crystal, symmetry, case, method, remark, result
CaZn17Al, R3m, -, r2SCAN, -, Zn 3d electron count per atom (filled states) 10; Zn 3d-band center vs. E_F (occupied states) -7.84 eV; Al 3p electron count per atom (filled states) 3.2; Al 3p-band center vs. E_F (occupied states) -3.40 eV
Cs2Rb2HgSb2, "R-3m, no. 166", +1% biaxial strain parallel to (0001), PBEsol, -, theoretical min. direct gap 0.929 eV
MnSc2UO8, "Cmmm, no. 65", -, r2SCAN+U, -, CBM effective mass 2.20 m_e
SrCa7Mn8O21, "P1, no. 1", -, r2SCAN+U, -, theoretical full band gap of the gapped spin channel 2.89 eV
Ag3VSe2S2, "Cmm2, no. 35", -, r2SCAN+rVV10, -, mean Ag on-site force constant 75 N/m; mean V on-site force constant 265 N/m; mean Se on-site force constant 133 N/m; mean S on-site force constant 150 N/m
C9H17CoN6, "P-1, no. 2", -, r2SCAN+rVV10, -, H 1s electron count per atom (filled states) 0.7; VBM-referenced center of mass of the occupied H 1s partial DOS -5.17 eV
Ca2Sn, Pnma, "Y on Ca's site, site 4c at 0.16 0.25 0.57", HSE06, further charges may be stable, charge-state transition level (+/0) referenced to the VBM 0.39 eV; charge-state transition level (+/0) under the CBM 0.00 eV
CsNaCd3O4, "Cm, no. 8", -, HSE06, -, theoretical direct gap E_g^dir 1.97 eV; theoretical E_gap with SO coupling 1.97 eV
CaIn2F8, "C2/m, no. 12", -, r2SCAN, -, F a-axis RMS displacement at 298 K 0.126 angstrom; u_rms(F) along b at 298 K 0.139 angstrom; square root of the c-axis mean-square displacement (MSD) of F at 298 K 0.137 angstrom
Ba3Au4Sb4, Immm, -, r2SCAN+rVV10, -, Fermi-level DOS projected onto Ba 5d orbitals (per eV per Ba atom) 0.22; Fermi-level DOS projected onto Au 5d orbitals (per eV per Au atom) 0.099; Fermi-level DOS projected onto Sb 5s orbitals (per eV per Sb atom) 0.035; Fermi-level DOS projected onto Sb 5p orbitals (per eV per Sb atom) 0.42
ZnSe(110) (F-43m)/ThSe2(001) (Pnma), -, -, r2SCAN+rVV10 with HSE06 band edges, -, valence band offset of ZnSe with respect to ThSe2 -0.734 eV; conduction band offset of ZnSe with respect to ThSe2 0.556 eV
Hf2Ir5GaB2, "P4/mbm, no. 127", -, r2SCAN, -, Fermi-level density of states 0.29 per eV per atom